Computed values

Crystal, Symmetry, System, Method, Result
O'-form phosphorus(V) oxide, -, at 300 K, r2SCAN+rVV10, κ-weighted median phonon group velocity for transport along the least conductive direction 2.4 km s⁻¹; median lifetime of the phonons responsible for heat conduction along the hardest heat-flow direction 12 ps
BaLa₂Ta₂N₆, No. 139, at 300 K, r2SCAN meta-GGA, median speed of the phonons responsible for heat conduction along the easiest heat-flow direction 2.6 km s⁻¹; median phonon scattering time for heat-carrying modes in the direction of best heat conduction 6.0 ps
Nd4O4Se3, Amm2, at 300 K, r2SCAN meta-GGA, κ-weighted median phonon group velocity for transport along the least conductive direction 1.8 km s⁻¹; median lifetime of the phonons responsible for heat conduction along the hardest heat-flow direction 25 ps
CsTbCdSe₃, No. 63, at 600 K, r2SCAN+rVV10, κ-weighted median phonon group velocity for transport along the least conductive direction 0.84 km s⁻¹; median lifetime of the phonons responsible for heat conduction along the hardest heat-flow direction 6.1 ps
ZnMn₂O₆, No. 162, at 600 K, r2SCAN+U, κ-weighted median phonon group velocity for transport along the least conductive direction 1.8 km s⁻¹; median lifetime of the phonons responsible for heat conduction along the hardest heat-flow direction 1.5 ps
BaMgAsF, P4/nmm, at 600 K, r2SCAN meta-GGA, median speed of the phonons responsible for heat conduction along the easiest heat-flow direction 1.5 km s⁻¹; median phonon scattering time for heat-carrying modes in the direction of best heat conduction 3.9 ps
fayalite (ferrous orthosilicate), -, at 300 K, r2SCAN+U, median speed of the phonons responsible for heat conduction along the easiest heat-flow direction 2.6 km s⁻¹; median phonon scattering time for heat-carrying modes in the direction of best heat conduction 3.9 ps
NaZnHSe, No. 166, at 300 K, r2SCAN meta-GGA, κ-weighted median phonon group velocity for transport along the least conductive direction 1.4 km s⁻¹; median lifetime of the phonons responsible for heat conduction along the hardest heat-flow direction 7.8 ps
Pd₂SnO₆, No. 12, at 300 K, r2SCAN+rVV10, κ-weighted median phonon group velocity for transport along the least conductive direction 1.3 km s⁻¹; median lifetime of the phonons responsible for heat conduction along the hardest heat-flow direction 43 ps
CrP2Se6, R3, at 600 K, r2SCAN+rVV10, median speed of the phonons responsible for heat conduction along the easiest heat-flow direction 1.6 km s⁻¹; median phonon scattering time for heat-carrying modes in the direction of best heat conduction 8.3 ps
CsBeCrSe₃, No. 63, at 600 K, r2SCAN+rVV10, κ-weighted median phonon group velocity for transport along the least conductive direction 1.6 km s⁻¹; median lifetime of the phonons responsible for heat conduction along the hardest heat-flow direction 9.5 ps
Ba₂Zn₂Ga₂Cr₇Sn₂O₂₂, No. 164, at 600 K, r2SCAN+U, median speed of the phonons responsible for heat conduction along the easiest heat-flow direction 2.0 km s⁻¹; median phonon scattering time for heat-carrying modes in the direction of best heat conduction 4.5 ps